With DFT (r2SCAN), we obtain for Pd6Au3Te (No. 11) an average volume per atom of 16.5 Å³ per atom.